amorphous Ti₃₀.₅Bi₃.₄O₆₆.₁ was studied in r2SCAN+rVV10 (remark: a learned potential made the glass), where its electronic dielectric constant equals 5.70 and its static dielectric constant equals 33.0.
LaPt₂ (P6/mmm, no. 191) was studied in DFT (r2SCAN), where its nearest neighbours (Pt–Pt) equals 2.59 Å and its nearest neighbours (La–Pt) equals 3.26 Å.
amorphous Ge31Si16Ga5Te48 was studied in r2SCAN+D3 (remark: a learned potential made the glass), where its formation energy equals 0.040 eV/atom.
Ni₈Al₃C (P422, no. 89) was studied in PBEsol+SOC, where its density of states within about 0.4 eV of the Fermi level equals 0.689 states/eV per atom.
MgV2I6 (C2/m) was studied in r2SCAN+U+rVV10 shifted to the HSE06 gap, where its refractive index at 589 nm (at 35° from c) equals 2.11, its refractive index at 589 nm (at 49° from a) equals 2.18 and its refractive index at 589 nm (along b) equals 2.18.
Within hybrid DFT (HSE06), a phosphorus-on-sulfur substitution in zinc-blende CdS is found to have a zero phonon line (electron capture at charge 0) of 1.25 eV, a relaxation energy (electron capture at charge 0) of 0.43 eV, a mean phonon energy (electron capture at charge 0) of 25 meV, a lower bound on the Huang Rhys factor (electron capture at charge 0) of 17.3, a classical barrier to nonradiative capture (electron capture at charge 0) of 0.39 eV and an emission peak if radiative (electron capture at charge 0) of 0.82 eV.
W₂FeB₂ (P4/mbm, no. 127) was studied in DFT (r2SCAN), where its mean Bader basin volume (W) equals 12.9 Å³, its mean Bader basin volume (Fe) equals 9.8 Å³ and its mean Bader basin volume (B) equals 8.5 Å³.
Ta₄Mo (C2/m, no. 12) was studied in PET-OMAD-S (machine-learned potential), where its lowest optical phonon at the zone centre (negative if imaginary) equals 83.11 cm⁻¹.
Within DD-RSH-CAM, a lithium-on-magnesium substitution in ordered Mg₀.₁₂₅Cd₀.₈₇₅Te (F4̄3m, no. 216) (remark: further charges may be stable) is found to have a transition level above valence band (+1/-1) of 0.16 eV and a transition level below conduction band (+1/-1) of 2.04 eV.
Cs₂H₃AsSeO₈ (P1̄, no. 2) was studied in DFT (r2SCAN), where its mean Bader basin volume (Cs) equals 37.2 Å³, its mean Bader basin volume (H) equals 1.4 Å³, its mean Bader basin volume (As) equals 8.5 Å³, its mean Bader basin volume (Se) equals 8.9 Å³ and its mean Bader basin volume (O) equals 19.1 Å³.
Within HSEsol, ordered Ge₀.₅Si₁.₅C₃ (Cm, no. 8) (at 15 gigapascals) is found to have a density of states within about 0.2 eV of the Fermi level of 0.105 states/eV per atom.
Within r2SCAN+rVV10, C4H10CaN8O6 (P-1) is found to have a field gradient Vzz (Ca) of 2.12 ×10²¹ V/m², a field gradient's asymmetry (Ca) of 0.93, a quadrupole coupling size (Ca) of 2.09 MHz and a highest NQR line (Ca) of 0.406 MHz.
Within EV93, Ca₃In₂O₅Se (P4/mmm, no. 123) (remark: doubtful) is found to have a hole mass (harmonic mean over directions) of 1.002 m_e.
Al₂Ge₂TeO₁₀ (P4₂/mnm, no. 136) was studied in r2SCAN+rVV10, where its volume equals 9 Å³/atom.
Within DFT (r2SCAN), Na4Si2S5 (P-1) is found to have an energy above hull of 0.0 meV/atom, a cohesive energy of 3.78 eV/atom and a density of 2.18 g/cm³.
MgHfZn₄ (P6/mmm, no. 191) was studied in DFT (r2SCAN), where its bulk modulus equals 83 GPa.